First-principles data

RbNdMo2O8 (Pbcn), Nd on Mo's site by r2SCAN with HSE06 band edges => number of unpaired non-4f electrons (q = +3) 0.00, number of unpaired non-4f electrons (q = +2) 1, number of unpaired non-4f electrons (q = 0) 1, number of unpaired non-4f electrons (q = -1) 0.00, number of unpaired non-4f electrons (q = -2) 1, number of unpaired non-4f electrons (q = -3) 0.00
Na3BP2 (P21/c), sodium-site gadolinium, Wyck. 4e, frac. coords [0.24, 0.07, 0.98] by r2SCAN with HSE06 band edges => number of unpaired non-4f electrons (q = +2) 0.00, number of unpaired non-4f electrons (q = +1) 1, number of unpaired non-4f electrons (q = -1) 1
Mg2Mo3O8 (P63mc), Dy on Mg's site, site 2b at 1/3 2/3 0.44 by r2SCAN with HSE06 band edges (remark: further charges may be stable) => number of unpaired non-4f electrons (q = +1) 0.00, number of unpaired non-4f electrons (q = 0) 1
Ag2ZnSiSe4 (I-4), Sm on Ag's site, site 2c at 0 0.5 0.25 by r2SCAN with HSE06 band edges => number of unpaired non-4f electrons (q = +2) 0.00, number of unpaired non-4f electrons (q = +1) 1, number of unpaired non-4f electrons (q = 0) 0.00
K2ZrB2O6 (R-3m), potassium-site neodymium by r2SCAN with HSE06 band edges (remark: further charges may be stable) => number of unpaired non-4f electrons (q = +2) 0.00, number of unpaired non-4f electrons (q = +1) 1, number of unpaired non-4f electrons (q = 0) 0.00
WO3 (P21/c), tungsten-site gadolinium by r2SCAN with HSE06 band edges => number of unpaired non-4f electrons (q = -2) 1, number of unpaired non-4f electrons (q = -3) 0.00
Zr2WO4(PO4)2 (Pbcn), Tb on Zr's site by r2SCAN with HSE06 band edges (remark: further charges may be stable) => number of unpaired non-4f electrons (q = 0) 1, number of unpaired non-4f electrons (q = -1) 0.00